Q: What does HSE06 give for Zn₃Ca₂O₅ in #160?
A: The cell volume (hexagonal axes, 30 atoms) is 421.6 Å³.